Computed values

Calculations on Nb5N6 in P63/mcm with r2SCAN meta-GGA yield a Vzz at the N nucleus of 0.81 ×10²¹ V/m², an EFG asymmetry parameter η at the N site of 0.64, a magnitude of the N quadrupole coupling constant of 0.400 MHz and a highest N NQR frequency of 0.364 MHz.
With r2SCAN meta-GGA, we obtain for rhombohedral BiAlO3 in R3c (+1% biaxial strain in the (10-10) plane) (remark: doubtful) a hole effective mass (harmonic mean over directions) of 2.121 m_e.
With r²SCAN with HSE06 band edges, we obtain for V_K in KNaSmTaO5 in P4/nmm (at the chemical potential limit most favorable to the defect) (remark: further charges may be stable) an energy of defect formation with the Fermi level at the gap centre of 0.05 eV.
Calculations on a Ce-on-Ge substitution in zinc-blende Ge0.5Si0.5 (growth conditions giving the lowest defect formation energy) with r²SCAN with HSE06 band edges yield an energy of defect formation with the Fermi level at the gap centre of 4.33 eV.
With r2SCAN meta-GGA, we obtain for copper(I) sulfate in C2/c (T/K = 300) an a-axis lattice thermal conductivity of 1.0 W/(m·K) and a κ_lat (b axis) of 0.55 W/(m·K).
With r²SCAN+rVV10, we obtain for C12H10Co2O11S2 in C2/c a magnitude of the S quadrupole coupling constant of 26.1 MHz and a highest S NQR frequency of 13.4 MHz.
Calculations on the (210) surface of Sr3LaP3 in P213 (ending in SrLa over P, from the bulk band edges) with r²SCAN+rVV10 yield a surface EA of 1.8 eV.
With r²SCAN+rVV10, we obtain for Ag2NCl3 in C2/m a conduction-band effective mass at 11° from the normal to the (001) plane of 2.2 m_e, an electron effective mass along b of 7.0 m_e and a me* (11° from [100]) of 10 m_e.
Calculations on SrNi4Sn2 in I4/mcm with r2SCAN meta-GGA yield a ρλ along the worst axis of 19.2 ×10⁻¹⁶ Ω m².
With r2SCAN meta-GGA, we obtain for Sr2MgPt4Si3 in P-4m2 a volume of 19 Å³ per atom.
With r²SCAN+rVV10, we obtain for Bi4GeSe7 in P-3m1 a m*_DOS (electrons) of 0.23 m_e, a Nc at 300 K of 2.7e+18 cm^-3, a splitting between the lowest and second-lowest conduction bands of 0.04 eV, a hole effective mass of 0.36 m_e, an effective hole mass for density of states calculations of 0.35 m_e and a VB effective density of states at 300 K of 5.2e+18 cm^-3.
Calculations on the Si_Hf–Sc_Hf pair in ordered Hf0.5Zr0.5O2 in Pc (ordered alloy) with HSE06 hybrid DFT (remark: some electrons of Sc_Hf–Si_Hf(-2) may be the host's own) yield a defect magnetic moment μ in the q = -2 state of 1 Bohr magnetons.
With r2SCAN meta-GGA, we obtain for VCoIr in P63/mmc a bulk modulus K of 263 GPa.
Experimentally, Bi2Te3 (R-3m) has a smallest direct gap of 0.18 eV and a band gap of 0.15 eV (0 K). With HSE06 hybrid DFT, we obtain for rhombohedral Bi2Te3 in R-3m a calculated lowest direct bandgap of 0.87 eV and a calculated Eg^SOC of 0.08 eV.
With PBEsol+DMFT, we obtain for L12 titanium trialuminide a largest local d moment surviving at long times in the paramagnet of 0.178 Bohr magnetons, a largest instantaneous d-shell magnetic moment of 1.656 Bohr magnetons and a quasiparticle mass renormalisation of 1.132.
Calculations on La2SnO2 in I4/mmm with r²SCAN, from the optical spectrum yield a plasma frequency of the conduction electrons of 4.04 eV.
Calculations on Gd4GeO8 in Pnma (T/K = 600) with r2SCAN meta-GGA yield a cutoff frequency for 50% of the phonon heat transport of 63 cm^-1 and a cutoff frequency for 90% of the phonon heat transport of 250 cm^-1.
Calculations on HgNi2TeO6 in R3 with r²SCAN+U yield an in-plane (ab) electron effective mass of 0.30 m_e and an electron effective mass along c of 0.29 m_e.
Calculations on C7H11NO4 in P21 with r²SCAN+rVV10 yield an energy above hull (E_hull) of 184 meV atom⁻¹, a cohesive energy of 4.61 eV per atom and a mass density of 1.62 g cm⁻³.
With r2SCAN meta-GGA, we obtain for a (100)-oriented surface of Mg6Pd in Cmcm a vacuum work function of 3.5 eV.
Calculations on CoFe2(PO4)3 in R-3c with r²SCAN+U yield a calculated lowest direct bandgap of 0.70 eV.
Calculations on Rb2PtI2Br4 in I4/mmm with r²SCAN+rVV10 yield an E_form of -1.1 eV per atom.
Calculations on Sr2YVO6 in C2/m with r2SCAN meta-GGA yield an energy above hull (E_hull) of 117 meV atom⁻¹, a cohesive energy of 6.13 eV per atom and a mass density of 5.17 g cm⁻³.
Calculations on Li2EuGeSe4 in I-42m with r2SCAN meta-GGA yield a shortest Ge–Se distance of 2.36 Å, a shortest Li–Se distance of 2.57 Å and a shortest Eu–Se distance of 3.23 Å.